First-principles data

Task: estimate the DFT-HSE06 result for Al2Ge2O7 (P-1).
Answer: bulk modulus in HSE06 238 GPa, shear modulus in HSE06 138 GPa and Young's modulus in HSE06 347 GPa